Calculated properties

According to EAM (force field), ZrTa3 [No. 225] has a cell volume of 305.7 Å³ and a number of formula units Z of 4.

At the optB86b-vdW level, MoTaW4 [No. 65] shows a cell volume of 193.8 Å³ and a number of formula units Z of 2.

According to r2SCAN meta-GGA, YbPt5 [P6/mmm] has a cell volume of 107.5 Å³ and a number of atoms in the cell of 6.

According to EAM (force field), CoCu3 [No. 194] has a cell volume of 94.03 Å³ and a number of atoms in the cell of 8.

At the HSEsol level, Ba2Bi2O5 [No. 55] shows a cell volume of 315.0 Å³ and a number of formula units Z of 2.

According to r2SCAN meta-GGA, Rb4AmF10 [No. 12] has a cell volume (Z = 2) of 590.1 Å³.

According to DFT-LDA, Nb2Ir2GaBi [No. 122] has a cell volume (Z = 4) of 458.0 Å³.

According to r2SCAN meta-GGA, Tl2Tc3Se6 [No. 15] has a cell volume (Z = 8) of 2150 Å³.

At the RPBE level, orthorhombic chromium monoboride shows a cell volume of 68.00 Å³ and a number of atoms in the cell of 8.

According to DFT (PBEsol), BaSrPd2Zn2 [No. 12] has a cell volume of 291.6 Å³, a number of formula units Z of 2 and a volume per atom of 24.30 Å³.

At the LAK level, cubic Laves phase NbCo2 shows a cell volume of 338.4 Å³ and a number of formula units Z of 8.

According to r2SCAN+SOC, NbRuRhPt [No. 47] has a cell volume of 59.01 Å³ and a number of atoms in the cell of 4.

At the r2SCAN+SOC level, BaScCu2Si2 [No. 164] shows a cell volume (6 atoms) of 120.3 Å³.

According to DFT (PBEsol), TaNb7C8 [No. 10] has a cell volume of 176.0 Å³ and a number of formula units Z of 1.

At the HSE06 hybrid DFT level, LuHOSe [No. 11] shows a cell volume of 128.5 Å³ and a number of atoms in the cell of 8.

At the PET-OMAD-S (machine-learned potential) level, ordered In0.5Ga0.5Te0.75Se0.25 [No. 42] shows a cell volume of 883.5 Å³ and a number of atoms in the cell of 32.

At the r2SCAN meta-GGA level, YTa4C4 [I4/m] shows a cell volume of 236.9 Å³ and a number of formula units Z of 2.

According to DFT (PBE), PbSi2CGe2 [No. 44] has a cell volume of 266.8 Å³, a number of formula units Z of 2 and a volume per atom of 22.24 Å³.

At the rev-vdW-DF2 level, Pt2CuGa2 [P-3m1] shows a cell volume (Z = 1) of 80.25 Å³.

According to DFT (PBE), YSc2In2N5 [Cmcm] has a cell volume (Z = 4) of 514.6 Å³.

According to r2SCAN meta-GGA, Ni7Ti9O24 [No. 146] has a cell volume (hexagonal axes, 120 atoms) of 1207 Å³.

According to PET-OMat-S (machine-learned potential), Co4Ga3Ge [P4/mmm] has a cell volume of 96.82 Å³ and a number of atoms in the cell of 8.

At the HSE06 hybrid DFT level, BaAu3Tl3 [No. 59] shows a cell volume of 369.3 Å³ and a number of atoms in the cell of 14.

At the DFT (PBEsol) level, InGaO3 [C2/m] shows a cell volume (Z = 4) of 231.7 Å³.